Simulation summary

With DFT (r2SCAN), we obtain for Nb2AuC in R-3m a unit cell volume (hexagonal axes, 12 atoms) of 180.3 Å³.
With DFT (r2SCAN), we obtain for AlGaP2 in Pmn2_1 a unit cell volume of 163.1 Å³ and a number of formula units Z of 2.
Calculations on Ti3Te2Se in R32 with optB88-vdW yield a unit cell volume (hexagonal axes) of 368.4 Å³ and a number of formula units Z of 3.
With DFT (r2SCAN), we obtain for La3Pd8Au in R3m a unit cell volume (hexagonal axes, 36 atoms) of 695.5 Å³.
With DFT (r2SCAN), we obtain for BaSrIrNiO6 in F-43m a unit cell volume (Z = 4) of 501.4 Å³.
With DFT (PBEsol), we obtain for Al2SbP in P-4m2 a unit cell volume of 97.97 Å³ and a number of atoms in the cell of 4.
With DFT (r2SCAN), we obtain for Ag2Cu2In in R-3m a unit cell volume (hexagonal axes, Z = 3) of 247.2 Å³ and a volume per atom of 16.48 Å³.
With PET-OMAD-S (machine-learned potential), we obtain for In2Ga2NSb3 in R3m a unit cell volume (hexagonal axes) of 643.8 Å³ and a number of atoms in the cell of 24.
Calculations on Mn3In2Te3O18 in R32 with DFT (r2SCAN) yield a unit cell volume (hexagonal axes) of 911.0 Å³ and a number of atoms in the cell of 78.
With DFT (r2SCAN), we obtain for WMoO6 in P4/n a unit cell volume (16 atoms) of 217.0 Å³ and a volume per atom of 13.56 Å³.
With DFT (r2SCAN), we obtain for TiSn3F12 in P-1 a unit cell volume (Z = 1) of 244.0 Å³.
With DFT (r2SCAN), we obtain for Ag6SbAsO8 in P23 a unit cell volume (16 atoms) of 239.8 Å³ and a volume per atom of 14.99 Å³.
With DFT (PBE), we obtain for Ag9InSnSb in P4mm a unit cell volume of 233.0 Å³ and a number of formula units Z of 1.
With r²SCAN0, we obtain for Al3P2Bi in P-4m2 a unit cell volume (12 atoms) of 282.7 Å³ and a volume per atom of 23.56 Å³.
Calculations on Ga4Se3S in P3m1 with PBE+D3(BJ) yield a unit cell volume of 189.0 Å³ and a number of atoms in the cell of 8.
With PET-OMat-S (machine-learned potential), we obtain for Ge4Si in C2/m a unit cell volume of 461.6 Å³ and a number of formula units Z of 4.
With DFT (r2SCAN), we obtain for Sr2GdNbO6 in P2_1/c a unit cell volume (Z = 2) of 286.8 Å³.
Calculations on Sc2InAl3N6 in P31m with PET-OMat-S (machine-learned potential) yield a unit cell volume of 153.8 Å³ and a number of atoms in the cell of 12.
Calculations on Ga4TeSe2S in P3m1 with PBEsol+D3(BJ) yield a unit cell volume of 190.2 Å³ and a number of formula units Z of 1.
Calculations on Ga3SnCN3 in Pm with r²SCAN+D3(BJ)-ATM yield a unit cell volume of 100.0 Å³ and a number of formula units Z of 1.
Calculations on Lu2HgSiO6 in P4_2/nnm with r²SCAN+rVV10 yield a unit cell volume (Z = 2) of 245.2 Å³.
With DFT (r2SCAN), we obtain for Cs2K3NpO6 in C2/m a unit cell volume of 504.7 Å³, a number of formula units Z of 2 and a volume per atom of 21.03 Å³.
With DFT (PBEsol), we obtain for Hg3ZnSe2Te2 in P3m1 a unit cell volume of 240.8 Å³, a number of formula units Z of 1 and a volume per atom of 30.10 Å³.
With GFN1-xTB (tight binding), we obtain for CoNi4Si10 in R-3m a unit cell volume (hexagonal axes) of 658.5 Å³ and a number of atoms in the cell of 45.
With DFT (PBEsol), we obtain for omega-phase Ti a unit cell volume (3 atoms) of 49.41 Å³.
With hybrid DFT (HSE06), we obtain for Pt2ZnAu in C2/c a unit cell volume (Z = 4) of 247.5 Å³ and a volume per atom of 15.47 Å³.
Calculations on Fe5Pd in P-3m1 with DFT (r2SCAN) yield a unit cell volume of 76.13 Å³ and a number of atoms in the cell of 6.
Calculations on TaNbC2 in Imm2 with DFT (PBE) yield a unit cell volume of 92.27 Å³, a number of atoms in the cell of 8 and a volume per atom of 11.53 Å³.
Calculations on Al2PAs in R3m with DFT (PBEsol) yield a unit cell volume (hexagonal axes, 12 atoms) of 259.5 Å³ and a volume per atom of 21.63 Å³.
With DFT (PBE), we obtain for hexagonal WO3 in P6/mmm a unit cell volume of 184.6 Å³ and a number of atoms in the cell of 12.
Calculations on B2 YRh in Pm-3m with DFT-LDA yield a unit cell volume (Z = 1) of 37.68 Å³.
With r²SCAN+U+rVV10, we obtain for Cs2WBr2Cl4 in I4/mmm a unit cell volume (Z = 2) of 562.0 Å³ and a volume per atom of 31.22 Å³.